## RuPSe (space group P21/c), mobile holes (h⁺)
r2SCAN with spin–orbit coupling results
remark: The undoped crystal's own electrons and holes change the coefficient by 10 μV/K or more up to 10¹⁹ per cm³ at 600 K and up to 10²⁰ at 900 K, and the second set's often at heavier doping and lower temperature too. Those values hang on the gap, and on giving electrons and holes the same relaxation time. r2SCAN usually makes a gap too narrow. HSE06 gives these bands a gap of 0.81 eV
thermopower S with 1e+18 carriers/cm³ at 900 K: 89 μV K⁻¹
thermopower S with 1e+19 carriers/cm³ at 900 K: 135 μV K⁻¹
thermopower S with 1e+20 carriers/cm³ at 900 K: 226 μV K⁻¹
thermopower S with 1e+21 carriers/cm³ at 900 K: 117 μV K⁻¹

## BaNb2O6 (space group C2221), electrons as charge carriers
r2SCAN with spin–orbit coupling results
thermopower S with 1e+18 carriers/cm³ at 900 K: -774 μV K⁻¹
thermopower S with 1e+19 carriers/cm³ at 900 K: -576 μV K⁻¹
thermopower S with 1e+20 carriers/cm³ at 900 K: -377 μV K⁻¹
thermopower S with 1e+21 carriers/cm³ at 900 K: -177 μV K⁻¹

## BiTeSe (space group C2/m), electrons
r2SCAN with spin–orbit coupling results
remark: The undoped crystal's own electrons and holes change the coefficient by 10 μV/K or more up to 10¹⁸ per cm³ at 300 K, up to 10¹⁹ at 600 K and up to 10²⁰ at 900 K, and the second set's often at heavier doping and lower temperature too. Those values hang on the gap, and on giving electrons and holes the same relaxation time. r2SCAN usually makes a gap too narrow. HSE06 gives these bands a gap of 0.33 eV
thermopower S with 1e+18 carriers/cm³ at 900 K: -9 μV K⁻¹
thermopower S with 1e+19 carriers/cm³ at 900 K: -53 μV K⁻¹
thermopower S with 1e+20 carriers/cm³ at 900 K: -230 μV K⁻¹
thermopower S with 1e+21 carriers/cm³ at 900 K: -122 μV K⁻¹

## La6MgSn2S14 (space group P3), holes
HSE06 with spin–orbit coupling results
thermopower S with 1e+18 carriers/cm³ at 900 K: 665 μV K⁻¹
thermopower S with 1e+19 carriers/cm³ at 900 K: 467 μV K⁻¹
thermopower S with 1e+20 carriers/cm³ at 900 K: 276 μV K⁻¹
thermopower S with 1e+21 carriers/cm³ at 900 K: 120 μV K⁻¹

## Si2BP (space group I-42d), electrons as charge carriers
HSE06 with spin–orbit coupling results
thermopower S with 1e+18 carriers/cm³ at 900 K: -527 μV K⁻¹
thermopower S with 1e+19 carriers/cm³ at 900 K: -412 μV K⁻¹
thermopower S with 1e+20 carriers/cm³ at 900 K: -223 μV K⁻¹
thermopower S with 1e+21 carriers/cm³ at 900 K: -78 μV K⁻¹

## InAlSeS2 (space group Cmc21), electrons as charge carriers
HSE06 with spin–orbit coupling results
thermopower S with 1e+18 carriers/cm³ at 900 K: -518 μV K⁻¹
thermopower S with 1e+19 carriers/cm³ at 900 K: -326 μV K⁻¹
thermopower S with 1e+20 carriers/cm³ at 900 K: -174 μV K⁻¹
thermopower S with 1e+21 carriers/cm³ at 900 K: -103 μV K⁻¹

## Ca2BiSbO6 (space group R3), holes
r2SCAN with spin–orbit coupling results
thermopower S with 1e+18 carriers/cm³ at 900 K: 792 μV K⁻¹
thermopower S with 1e+19 carriers/cm³ at 900 K: 594 μV K⁻¹
thermopower S with 1e+20 carriers/cm³ at 900 K: 395 μV K⁻¹
thermopower S with 1e+21 carriers/cm³ at 900 K: 194 μV K⁻¹

## Ba2MgB2S6 (space group C2/m), electrons as charge carriers
r2SCAN with spin–orbit coupling results
thermopower S with 1e+18 carriers/cm³ at 900 K: -659 μV K⁻¹
thermopower S with 1e+19 carriers/cm³ at 900 K: -461 μV K⁻¹
thermopower S with 1e+20 carriers/cm³ at 900 K: -265 μV K⁻¹
thermopower S with 1e+21 carriers/cm³ at 900 K: -88 μV K⁻¹

## PbS (space group Pm-3m), mobile holes (h⁺)
HSE06 with spin–orbit coupling results
thermopower S with 1e+18 carriers/cm³ at 900 K: 84 μV K⁻¹
thermopower S with 1e+19 carriers/cm³ at 900 K: 85 μV K⁻¹
thermopower S with 1e+20 carriers/cm³ at 900 K: 87 μV K⁻¹
thermopower S with 1e+21 carriers/cm³ at 900 K: 93 μV K⁻¹

## Mg2ScO2(BO3) (space group Pbam), electrons as charge carriers
HSE06 with spin–orbit coupling results
thermopower S with 1e+18 carriers/cm³ at 900 K: -770 μV K⁻¹
thermopower S with 1e+19 carriers/cm³ at 900 K: -572 μV K⁻¹
thermopower S with 1e+20 carriers/cm³ at 900 K: -374 μV K⁻¹
thermopower S with 1e+21 carriers/cm³ at 900 K: -186 μV K⁻¹

## SrCa2PN (space group P4/mmm), electrons as charge carriers
HSE06 with spin–orbit coupling results
thermopower S with 1e+18 carriers/cm³ at 900 K: -518 μV K⁻¹
thermopower S with 1e+19 carriers/cm³ at 900 K: -323 μV K⁻¹
thermopower S with 1e+20 carriers/cm³ at 900 K: -155 μV K⁻¹

## Cu4TiTe4 (space group I-42m), mobile holes (h⁺)
HSE06 with spin–orbit coupling results
thermopower S with 1e+18 carriers/cm³ at 900 K: 722 μV K⁻¹
thermopower S with 1e+19 carriers/cm³ at 900 K: 525 μV K⁻¹
thermopower S with 1e+20 carriers/cm³ at 900 K: 333 μV K⁻¹
thermopower S with 1e+21 carriers/cm³ at 900 K: 167 μV K⁻¹

## K2PdP2 (space group Cmcm), electrons as charge carriers
r2SCAN with spin–orbit coupling results
remark: The undoped crystal's own electrons and holes change the coefficient by 10 μV/K or more up to 10¹⁹ per cm³ at 900 K, and the second set's often at heavier doping and lower temperature too. Those values hang on the gap, and on giving electrons and holes the same relaxation time. r2SCAN usually makes a gap too narrow. HSE06 gives these bands a gap of 1.77 eV
thermopower S with 1e+18 carriers/cm³ at 900 K: -57 μV K⁻¹
thermopower S with 1e+19 carriers/cm³ at 900 K: -580 μV K⁻¹
thermopower S with 1e+20 carriers/cm³ at 900 K: -412 μV K⁻¹
thermopower S with 1e+21 carriers/cm³ at 900 K: -216 μV K⁻¹

## AuInSe2 (space group I-42m), electrons as charge carriers
r2SCAN with spin–orbit coupling results
thermopower S with 1e+18 carriers/cm³ at 900 K: -594 μV K⁻¹
thermopower S with 1e+19 carriers/cm³ at 900 K: -399 μV K⁻¹
thermopower S with 1e+20 carriers/cm³ at 900 K: -225 μV K⁻¹
thermopower S with 1e+21 carriers/cm³ at 900 K: -93 μV K⁻¹

## SrO2 (space group C2/c), electrons as charge carriers
r2SCAN with spin–orbit coupling results
thermopower S with 1e+18 carriers/cm³ at 900 K: -811 μV K⁻¹
thermopower S with 1e+19 carriers/cm³ at 900 K: -613 μV K⁻¹
thermopower S with 1e+20 carriers/cm³ at 900 K: -416 μV K⁻¹
thermopower S with 1e+21 carriers/cm³ at 900 K: -228 μV K⁻¹

## orthorhombic Ca2Si (space group Pnma), mobile holes (h⁺)
r2SCAN with spin–orbit coupling results
remark: The undoped crystal's own electrons and holes change the coefficient by 10 μV/K or more up to 10¹⁸ per cm³ at 600 K and up to 10¹⁹ at 900 K, and the second set's often at heavier doping and lower temperature too. Those values, of which some even have their sign reversed, hang on the gap, and on giving electrons and holes the same relaxation time. r2SCAN usually makes a gap too narrow. HSE06 gives these bands a gap of 0.71 eV
thermopower S with 1e+18 carriers/cm³ at 900 K: -110 μV K⁻¹
thermopower S with 1e+19 carriers/cm³ at 900 K: 283 μV K⁻¹
thermopower S with 1e+20 carriers/cm³ at 900 K: 241 μV K⁻¹
thermopower S with 1e+21 carriers/cm³ at 900 K: 100 μV K⁻¹

## Ba(BrO3)2 (space group C2/c), mobile holes (h⁺)
r2SCAN with spin–orbit coupling results
remark: The holes are so heavy that they may hop rather than move in bands, which the calculation assumes
thermopower S with 1e+18 carriers/cm³ at 900 K: 850 μV K⁻¹
thermopower S with 1e+19 carriers/cm³ at 900 K: 651 μV K⁻¹
thermopower S with 1e+20 carriers/cm³ at 900 K: 453 μV K⁻¹
thermopower S with 1e+21 carriers/cm³ at 900 K: 253 μV K⁻¹

## Tl2CO3 (space group C2/m), electrons as charge carriers
HSE06 with spin–orbit coupling results
thermopower S with 1e+18 carriers/cm³ at 900 K: -651 μV K⁻¹
thermopower S with 1e+19 carriers/cm³ at 900 K: -453 μV K⁻¹
thermopower S with 1e+20 carriers/cm³ at 900 K: -262 μV K⁻¹
thermopower S with 1e+21 carriers/cm³ at 900 K: -110 μV K⁻¹

## Sn6SiO8 (space group P63mc), mobile holes (h⁺)
r2SCAN with spin–orbit coupling results
thermopower S with 1e+18 carriers/cm³ at 900 K: 794 μV K⁻¹
thermopower S with 1e+19 carriers/cm³ at 900 K: 596 μV K⁻¹
thermopower S with 1e+20 carriers/cm³ at 900 K: 397 μV K⁻¹
thermopower S with 1e+21 carriers/cm³ at 900 K: 196 μV K⁻¹

## InSbSe (space group Pm), electrons as charge carriers
r2SCAN with spin–orbit coupling results
thermopower S with 1e+18 carriers/cm³ at 900 K: -563 μV K⁻¹
thermopower S with 1e+19 carriers/cm³ at 900 K: -377 μV K⁻¹
thermopower S with 1e+20 carriers/cm³ at 900 K: -212 μV K⁻¹
thermopower S with 1e+21 carriers/cm³ at 900 K: -104 μV K⁻¹

## SrHfV2O8 (space group C2/m), electrons as charge carriers
HSE06 with spin–orbit coupling results
thermopower S with 1e+18 carriers/cm³ at 900 K: -676 μV K⁻¹
thermopower S with 1e+19 carriers/cm³ at 900 K: -478 μV K⁻¹
thermopower S with 1e+20 carriers/cm³ at 900 K: -282 μV K⁻¹
thermopower S with 1e+21 carriers/cm³ at 900 K: -102 μV K⁻¹

## Sc2S3 (space group P-1), mobile holes (h⁺)
HSE06 with spin–orbit coupling results
thermopower S with 1e+18 carriers/cm³ at 900 K: 672 μV K⁻¹
thermopower S with 1e+19 carriers/cm³ at 900 K: 474 μV K⁻¹
thermopower S with 1e+20 carriers/cm³ at 900 K: 281 μV K⁻¹
thermopower S with 1e+21 carriers/cm³ at 900 K: 119 μV K⁻¹

## orthorhombic Al2Mo3O12, electrons as charge carriers
DFT-HSE06 results
remark: The electrons are so heavy that they may hop rather than move in bands, which the calculation assumes
thermopower S with 1e+18 carriers/cm³ at 900 K: -839 μV K⁻¹
thermopower S with 1e+19 carriers/cm³ at 900 K: -641 μV K⁻¹
thermopower S with 1e+20 carriers/cm³ at 900 K: -442 μV K⁻¹
thermopower S with 1e+21 carriers/cm³ at 900 K: -244 μV K⁻¹

## BaSn(PO4)2 (space group C2/m), holes
HSE06 with spin–orbit coupling results
thermopower S with 1e+18 carriers/cm³ at 900 K: 795 μV K⁻¹
thermopower S with 1e+19 carriers/cm³ at 900 K: 597 μV K⁻¹
thermopower S with 1e+20 carriers/cm³ at 900 K: 399 μV K⁻¹
thermopower S with 1e+21 carriers/cm³ at 900 K: 205 μV K⁻¹